Simulation summary

| crystal | symmetry | theory | result |
|---|---|---|---|
| Ag3Au8 | C2/m | r2SCAN | volume of the unit cell (Z = 2) 383.8 Å³ |
| Ir4YCa | P63mc | r2SCAN | cell volume V 212.8 Å³; number of formula units Z 2; volume per atom 17.73 Å³ |